First-principles data

Q: What does DFT-r2SCAN give for orthorhombic ScHfPt4Ge2 (#38)?
A: The unscreened plasma energy of free electrons is 3.61 eV, the least unscreened plasma energy over polarisations is 1.77 eV, the lowest plasmon is 17.15 eV, the sunlight absorbed by an opaque piece is 50 %, the daylight through a 10 nm film is 19 % and the width of hyperbolic range is 0.00 eV.

Task: estimate the DFT-r2SCAN result for a CrP2/β-Ga2O3(001) Schottky junction.
Answer: interface energy 1.13 J/m²